{"compound": "lutetium fluoride", "space_group": "Pm-3m, no. 221", "method": "DFT-PBEsol", "cell volume V (4 atoms) [Å³]": 77.65}
{"compound": "Cd2F3H", "space_group": "Pn-3m, no. 224", "method": "PET-MAD-S 1.6 (machine-learned potential)", "cell volume V (12 atoms) [Å³]": 152.7, "volume per atom [Å³]": 12.73}
{"compound": "HgMg3S2Te2", "space_group": "P3m1, no. 156", "method": "DFT-PBEsol", "cell volume V [Å³]": 223.8, "number of formula units Z": 1, "volume per atom [Å³]": 27.97}
{"compound": "BaP", "space_group": "Immm, no. 71", "method": "AM05", "cell volume V (8 atoms) [Å³]": 274.8}
{"compound": "Cu6GeSc2", "space_group": "C2/m, no. 12", "method": "SevenNet-0 (machine-learned potential)", "remark": "doubtful: it relaxed to a cell whose proportions differ from the given one's by over 8%", "cell volume V [Å³]": 263.1, "number of formula units Z": 2}
{"compound": "CaSr4Zn", "space_group": "P4/mmm, no. 123", "method": "r²SCAN+SOC", "cell volume V (6 atoms) [Å³]": 267.4, "volume per atom [Å³]": 44.56}
{"compound": "AuCdY4Zn2", "space_group": "Pmm2, no. 25", "method": "DFT-PBEsol", "cell volume V [Å³]": 181.8, "number of atoms in the cell": 8}
{"compound": "CCoY", "space_group": "P4_2/mmc, no. 131", "method": "DFT-PBEsol", "cell volume V (Z = 2) [Å³]": 87.72, "volume per atom [Å³]": 14.62}
{"compound": "orthorhombic Sb2Se3", "space_group": "Pnma", "method": "SevenNet-0+D3(BJ) (machine-learned potential)", "cell volume V (Z = 4) [Å³]": 521.3}
{"compound": "Ag4Fe3O8V", "space_group": "P1, no. 1", "method": "PBE+U", "cell volume V (16 atoms) [Å³]": 206.2}
{"compound": "CsNaP2Zn2", "space_group": "P-3m1, no. 164", "method": "DFT-PBEsol", "cell volume V [Å³]": 140.2, "number of atoms in the cell": 6}
{"compound": "Co2H6HfTh", "space_group": "R-3m, no. 166", "method": "DFT-r2SCAN", "cell volume V (hexagonal axes) [Å³]": 276.6, "number of formula units Z": 3, "volume per atom [Å³]": 9.220}
{"compound": "AsB6CuSe", "space_group": "Pmna, no. 53", "method": "DFT-r2SCAN", "cell volume V [Å³]": 436.3, "number of atoms in the cell": 36}
{"compound": "gallium nitride", "method": "DFT-r2SCAN", "cell volume V [Å³]": 45.48, "number of formula units Z": 2, "volume per atom [Å³]": 11.37}
{"compound": "SrAl2SnO6", "space_group": "R32", "method": "DFT-PBEsol", "cell volume V (hexagonal axes, Z = 3) [Å³]": 313.5}
{"compound": "Sr3In3Ga", "space_group": "C2/m", "method": "DFT-r2SCAN", "cell volume V (28 atoms) [Å³]": 896.8, "volume per atom [Å³]": 32.03}